{"compound": "Pd4Cu3Al2", "space_group": "P-3m1", "method": "r2SCAN", "optical dielectric constant (real part, 633 nm)": -10, "dielectric loss factor ε″ at 633 nm wavelength": 11}
{"compound": "Ti5Ru6Ga", "space_group": "Immm", "method": "r2SCAN", "optical dielectric constant (real part, 633 nm)": 21, "dielectric loss factor ε″ at 633 nm wavelength": 32}